Compound  Method  Remark  Refractive index (633 nm)
amorphous Sn36Zr26Mg20Ga18 oxide  r²SCAN with HSE06's shift  a learned potential made the glass  1.980
amorphous B0.537C0.305N0.158:H (5 at.% H, 2.817 g/cc)  r²SCAN with HSE06's shift  a learned potential made the glass; this method failed a lab check: refractive index  2.984
amorphous SiN0.22 (2.577 g/cc)  r²SCAN with HSE06's shift  a learned potential made the glass; this method failed a lab check: refractive index  3.887
amorphous SiC0.562 (2.618 g/cc)  r²SCAN with HSE06's shift  a learned potential made the glass; this method failed a lab check: refractive index  3.480
amorphous In63Ga29Sn8 oxide  r²SCAN with HSE06's shift  a learned potential made the glass  2.072